formula & space group & method & result \\
\hline
WMoAgLaO$_{8}$ & I-4 & r2SCAN & unit cell volume 335.7 Å³; number of formula units Z 2; volume per atom 13.99 Å³ \\
SnPtZr & F-43m & r2SCAN & unit cell volume 259.3 Å³; number of atoms in the cell 12; volume per atom 21.61 Å³ \\
ZnCdCaSb$_{2}$ & P3m1 & PET-MAD-S 1.6 (machine-learned potential) & unit cell volume (5 atoms) 136.7 Å³ \\
WTaS$_{2}$Se$_{2}$ & Pm & rev-vdW-DF2 & unit cell volume 239.9 Å³; number of atoms in the cell 12 \\
LuLiSn2 & P4/nmm & PBEsol & unit cell volume 175.8 Å³; number of formula units Z 2; volume per atom 21.98 Å³ \\
InLa$_{8}$Mg$_{2}$ & C2/m & PBEsol & unit cell volume (Z = 2) 707.1 Å³ \\
HfIrSb & P-42m & PET-OMat-S (machine-learned potential) & unit cell volume (Z = 4) 260.5 Å³ \\
LaZnSrBaTe$_{4}$ & P2/m & HISS & unit cell volume 282.1 Å³; number of atoms in the cell 8; volume per atom 35.26 Å³ \\
Cs2NaInBr6 & Fm-3m & SevenNet-0 (machine-learned potential) & unit cell volume (Z = 4) 1478 Å³ \\
InAl3Sb4 & P-43m & optB88-vdW & unit cell volume (8 atoms) 255.0 Å³; volume per atom 31.87 Å³ \\
KCuCl4 & P21/c & r2SCAN+rVV10 & unit cell volume (Z = 2) 299.0 Å³ \\
VMgLi$_{2}$H$_{6}$ & R3 & r2SCAN & unit cell volume (hexagonal axes) 267.0 Å³; number of atoms in the cell 30 \\